## MgSe₃Y₂ (space group I4/mmm, no. 139)
hybrid DFT (HSE06) results
theoretical band gap: 0.00 eV

## Pd₅SY (space group P4/mmm, no. 123)
DFT (r2SCAN) results
theoretical band gap: 0.00 eV

## NbSe₂Te₂W (space group P3m1, no. 156)
vdW-DF results
theoretical band gap: 0.00 eV

## RuIr4Ga5 (space group P4/mmm)
DFT (r2SCAN) results
theoretical band gap: 0.00 eV

## Ga4As2BiP (space group I-4), +1.6% biaxial strain in the (110) plane, other dimensions held
AM05 results
theoretical band gap: 0.00 eV

## ordered In₀.₅Ga₀.₅Te (space group P3m1, no. 156), +1.2% isotropic strain within the (0001) plane
r²SCAN+rVV10 results
theoretical band gap: 0.34 eV

## Al₂CuIS₃ (space group Cm, no. 8)
DFT (r2SCAN) results
theoretical band gap: 1.98 eV

## C₂₀H₁₄N₂O₈ (space group P-1, no. 2)
hybrid DFT (HSE06) results
theoretical band gap: 2.29 eV

## HfTi4C5 (space group I4/m), (110) surface, 9.8 Å film
DFT (LDA) results
theoretical band gap: 0.00 eV

## RhTa₅ (space group Cmmm, no. 65)
DFT (LDA) results
theoretical band gap: 0.00 eV

## TaMoCN (space group R3m)
PBEsol+SOC results
theoretical band gap: 0.00 eV

## La₂O₆RhY (space group Pc, no. 7)
DFT (r2SCAN) results
theoretical band gap: 1.74 eV